1. triclinic Mg2Zn2Si3As6S in P1: r2SCANh (remark: without LO-TO splitting) top zone-centre optical mode 411 cm^-1
2. monoclinic CaMoSbO6 in C2/c: r2SCAN+U (remark: without LO-TO splitting) top zone-centre optical mode 710 cm^-1